Computed values

r2SCAN run on RbNaSiO3 [#7] finished: dh = 0.4 pC/N, largest shear piezoelectric strain constant = 40.5 pC/N
r2SCAN+rVV10 run on Li2HgOCl2 [Cmc21] finished: dh = 13.3 pC/N, lowest principal piezoelectric d coefficient (E ∥ polar axis) = -14.9 pC/N, largest shear piezoelectric strain constant = 29.7 pC/N, largest squared coupling factor of the thickness-shear mode = 10.8 %
r2SCAN run on HoCuSnCl6 [#146] finished: dh = 34.1 pC/N, largest shear piezoelectric strain constant = 38.9 pC/N, largest squared coupling factor of the thickness-shear mode = 7.7 %
r2SCAN run on matteuccite (NaHSO4·H2O) finished: dh = 6.3 pC/N, largest shear piezoelectric strain constant = 14.8 pC/N, largest squared coupling factor of the thickness-shear mode = 2.3 %
r2SCAN run on Ba2LaVO6 [Cmc21] finished: dh = 6.2 pC/N, lowest principal piezoelectric d coefficient (E ∥ polar axis) = 0.9 pC/N, largest shear piezoelectric strain constant = 2.8 pC/N, largest squared coupling factor of the thickness-shear mode = 0.1 %
r2SCAN+rVV10 run on SD-Li2PO2N finished: dh = 0.4 pC/N, lowest principal piezoelectric d coefficient (E ∥ polar axis) = -3.3 pC/N, largest shear piezoelectric strain constant = 6.9 pC/N, largest squared coupling factor of the thickness-shear mode = 5.6 %
r2SCAN run on LiH2PO4 [#9] finished: dh = 0.9 pC/N, largest shear piezoelectric strain constant = 12.8 pC/N, largest squared coupling factor of the thickness-shear mode = 6.3 %
r2SCAN run on Dy3CuGeS7 [P63] finished: dh = 19.9 pC/N, lowest principal piezoelectric d coefficient (E ∥ polar axis) = -22.4 pC/N, largest shear piezoelectric strain constant = 68.3 pC/N, largest squared coupling factor of the thickness-shear mode = 27.9 %
r2SCAN run on 2H-SiC finished: dh = 0.1 pC/N, lowest principal piezoelectric d coefficient (E ∥ polar axis) = -0.2 pC/N, largest shear piezoelectric strain constant = 0.7 pC/N, largest squared coupling factor of the thickness-shear mode = 0.1 %
r2SCAN run on BaSnGe3O9 [#188] finished: dh = 0.0 pC/N, largest shear piezoelectric strain constant = 1.1 pC/N, largest squared coupling factor of the thickness-shear mode = 0.1 %
r2SCAN run on bromellite (BeO) finished: dh = 0.1 pC/N, lowest principal piezoelectric d coefficient (E ∥ polar axis) = -0.4 pC/N, largest shear piezoelectric strain constant = 0.8 pC/N, largest squared coupling factor of the thickness-shear mode = 0.2 %
r2SCAN+rVV10 run on RbSbP2S6 [#4] finished: dh = 15.6 pC/N, lowest principal piezoelectric d coefficient (E ∥ polar axis) = -31.1 pC/N, largest shear piezoelectric strain constant = 66.8 pC/N, largest squared coupling factor of the thickness-shear mode = 4.6 %